Simulation summary

RhTe6I3 (R-3c), interstitial H; r2SCAN+rVV10 with HSE06 band edges; zero-phonon line energy E_ZPL for capture of a hole by the defect with charge 0 1.02 eV; relaxation energy E_rel (hole capture, initial charge 0) 0.37 eV; PL peak position for radiative hole capture by the 0 charge state 0.65 eV; emission FWHM at 300 K for hole capture in charge state 0 0.34 eV